First-principles data

According to DFT (PBEsol), Nb6MgPd3 (Amm2) has a volume of the conventional unit cell (Z = 2) of 333.6 Å³ and a volume per atom of 16.68 Å³.
At the DFT (r2SCAN) level, ZrNi2Zn3 (Imm2) shows a unit-cell volume of 165.1 Å³ and a number of atoms in the cell of 12.
At the DFT (PBEsol) level, RuTi₂NbN₄ (P3m1) shows a unit cell volume of 78.70 Å³ and a number of formula units Z of 1.
According to MACE-MPA-0 (machine-learned potential), Al₃CoNb₃Si₂ (P6̄2m) has a volume of the unit cell (9 atoms) of 133.5 Å³.